compound & space group & functional & remark & result \\
\hline
Ca3CdO4 & #123 & PBEsol & - & volume of the conventional unit cell (8 atoms) 106.8 Å³ \\
CoNiGa2 & Fm-3m & r2SCAN & - & volume of the conventional unit cell (16 atoms) 191.0 Å³; volume per atom 11.94 Å³ \\
MgCdO2 & P4/nmm & r2SCAN & - & unit cell volume (8 atoms) 91.38 Å³; volume per atom 11.42 Å³ \\
elemental silicon-II & - & PET-OMat-S (machine-learned potential) & - & conventional cell volume 61.22 Å³; number of atoms in the cell 4; volume per atom 15.30 Å³ \\
Ca2Rh3Co & #166 & PET-OMat-S (machine-learned potential) & - & cell volume V (hexagonal axes, 18 atoms) 313.1 Å³ \\
Cd4SeS3 & #215 & PET-OMAD-S (machine-learned potential) & - & unit-cell volume 204.4 Å³; number of formula units Z 1 \\
NaNbCl6 & P312 & r2SCAN+rVV10 & - & unit cell volume (Z = 1) 214.5 Å³; volume per atom 26.81 Å³ \\
Cu2Ga2TeS3 & #5 & r2SCAN & - & cell volume 328.8 Å³; number of formula units Z 2 \\
Li2ZnSiS4 & #82 & HSE06 & - & conventional cell volume 311.2 Å³; number of atoms in the cell 16; volume per atom 19.45 Å³ \\
ScHfV2P2 & #107 & r2SCAN & - & unit-cell volume 181.1 Å³; number of formula units Z 2; volume per atom 15.09 Å³ \\
Ti3Ir2CoAl3 & #189 & SevenNet-l3i5 (machine-learned potential) & - & cell volume V 131.0 Å³; number of atoms in the cell 9 \\
RbVCl6 & #12 & TPSSh & doubtful: it relaxed to a cell whose proportions differ from the given one's by over 8% & unit cell volume (Z = 2) 562.0 Å³ \\
Pd2CuGa & #123 & PET-OMat-S (machine-learned potential) & - & volume of the conventional unit cell (4 atoms) 56.72 Å³; volume per atom 14.18 Å³ \\
chromium diarsenide (CrAs2) & #36 & r2SCAN & - & volume of the unit cell 183.7 Å³; number of formula units Z 4 \\
SnIrF6 & #148 & SevenNet-l3i5 (machine-learned potential) & - & cell volume V (hexagonal axes) 410.5 Å³; number of formula units Z 3 \\
MnTiO2Br2 & #25 & vdW-DF-cx & - & volume of the unit cell 110.6 Å³; number of atoms in the cell 6 \\
bismuth antimonide (BiSb) & #225 & LDA & - & cell volume (Z = 4) 245.5 Å³; volume per atom 30.69 Å³ \\
P3O6F3 & #160 & r2SCAN+rVV10 & - & conventional cell volume (hexagonal axes, 36 atoms) 499.3 Å³ \\
Mg2IrSn2 & #141 & r2SCAN & - & conventional cell volume 417.2 Å³; number of formula units Z 4; volume per atom 20.86 Å³ \\
Zn6AlSb & #166 & PET-OMAD-S (machine-learned potential) & - & unit cell volume (hexagonal axes, 24 atoms) 409.8 Å³ \\
Pt7Cu3 & #5 & PET-OMat-S (machine-learned potential) & - & cell volume 293.4 Å³; number of formula units Z 2; volume per atom 14.67 Å³ \\
AcGaF6 & #166 & r2SCAN+SOC & - & volume of the conventional unit cell (hexagonal axes) 306.5 Å³; number of atoms in the cell 24 \\
BiSnCl5 & P21 & r2SCAN+rVV10 & - & volume of the unit cell (14 atoms) 367.2 Å³; volume per atom 26.23 Å³ \\
ZrS2Br2 & #12 & r2SCAN+D3(BJ) & - & volume of the conventional unit cell (Z = 4) 527.9 Å³ \\